Crystal & Space group & Case & Theory & Remark & Result \\
\hline
Cl1 Cs2 H1 O1 & No. 11 & - & r2SCAN+D3(BJ)-ATM & - & softest optical mode frequency at q = 0 (negative if unstable) 28.77 cm-1; mean high-frequency relative permittivity 2.509; directionally averaged long-wavelength refractive index 1.584 \\
α-As2Te3 & C2/m & +2% biaxial strain in the (001) plane & PET-MAD-S 1.6+D3(BJ) (machine-learned potential) & - & softest optical mode frequency at q = 0 (negative if unstable) 36.03 cm-1 \\
FeB-type TiSi & No. 62 & - & r2SCAN & - & volume per atom 14.7 Å3/atom \\
Cs1 Se1 Tl1 & No. 12 & - & TPSSh & - & theoretical smallest direct gap 2.221 eV \\
MgBi2 & Cmcm & - & r2SCAN+rVV10 & - & ħω_p (intraband, unscreened) 5.97 eV; smallest principal Drude plasma energy ħω_p 3.76 eV; lowest volume plasmon energy E$_{p}$ 14.59 eV; plasmonic figure of merit −ε′/ε″ at 633 nm 0.39; percentage of solar radiation absorbed by an opaque slab 34 %; visible light transmission (VLT) through a 10 nm film 26 % \\
Al1 Cu1 Te4 Zn2 & No. 121 & $\mathrm{Mg_{Cu}}$ defect, in the growth environment that most promotes this defect & r2SCAN+rVV10 with HSE06 band edges & - & charge-state +1 formation energy (E$_{F}$ at the VB maximum) -0.26 eV; charge-state -1 formation energy (E$_{F}$ at the VB maximum) 3.87 eV \\
B4 O7 Sr1 & No. 31 & - & r2SCAN & - & average Sr Bader charge 1.69 e; average B Bader charge 2.44 e; average O Bader charge -1.63 e \\
Ca4BiSbS & I4mm & 121Sb Mössbauer spectrum & r2SCAN+rVV10 & - & antimony isomer shift referenced to InSb 1.39 mm/s; Mössbauer quadrupole coupling of antimony 5.05 mm/s; electric field gradient (EFG) V$_{zz}$ at antimony nuclei -11.5 ×10²¹ V/m²; quadrupole asymmetry parameter for antimony 0.00 \\
Ca1 Ir1 Rh1 Si2 & No. 119 & - & r2SCAN & - & average Ca Bader charge 1.41 e; average Rh Bader charge -0.94 e; average Ir Bader charge -1.71 e; average Si Bader charge 0.62 e \\
Sc1 Y2 Zr1 & No. 38 & - & r2SCAN & - & average Y Bader charge 0.90 e; average Sc Bader charge 0.26 e; average Zr Bader charge -2.06 e \\
Li2B6O9F2 & Cc & F vacancy, site 4a at 0.27 0.36 0.15 & DD-RSH-CAM & further charges may be stable & ε(1+/0) − E$_{v}$ 8.42 eV; donor ionization energy (1+/0) 2.87 eV; acceptor ionization energy (0/1−) 9.61 eV; E$_{c}$ − ε(0/1−) 1.68 eV \\
Ag1 Cl4 Hg1 K1 & No. 11 & - & r2SCAN+rVV10 & - & energy above hull (E$_{hull}$) 73 meV per atom; cohesive energy per atom 2.60 eV per atom; density 4.42 g/cm3; energy of formation including the spin-orbit interaction -1.158 eV per atom \\